DFT results

Within r2SCAN+rVV10, C2H6N3O4PS [Cc] is found to have a hole band mass in a direction inclined at 4° to [100] of 6.0 m₀, a m_h* along b of 20 m₀ and a hole effective mass m_h* at 4° from the (001) normal of 31 m₀.

amorphous Si53B28N12O7 at 2.151 g/cm³ was studied in r2SCAN with HSE06's shift (remark: a learned potential made the glass; this method failed a lab check: refractive index), where its n(633 nm) equals 3.339.

Within r²SCAN, Li2BeSiS4 [#82] is found to have an incompressibility of 54 GPa.

Within r2SCAN+rVV10, Sc2SnO [P63/mmc] is found to have a calculated bandgap energy of 0.00 eV.

Within r2SCAN with HSE06 band edges, the copper vacancy (V(Cu)) in MgCuP [#62] (growth conditions most conducive to defect formation) is found to have an energy of formation for net charge 0 with the electron chemical potential at the VBM of 0.36 eV and an energy of formation for net charge -1 with the electron chemical potential at the VBM of 0.37 eV.

Within r2SCAN+rVV10 shifted to the HSE06 gap, C13H17BrN2O [#4] is found to have a static refractive index n(0) of 1.70, a high-frequency dielectric constant of 2.91, a refractive index n (λ = 589 nm) of 1.74, a double refraction at long wavelengths of 0.166, a birefringence at 589 nm of 0.187 and an Abbe value of 30.

AcRhH6 [R-3m] (-3% biaxial strain in the (0001) plane) was studied in sX-LDA, where its calculated bandgap energy equals 2.62 eV.

Ag2Zn3Al3 [#155] was studied in r2SCAN+SOC (remark: doubtful), where its density of electronic states g(E) within roughly 0.2 eV on either side of the Fermi level equals 0.174 states/eV per atom.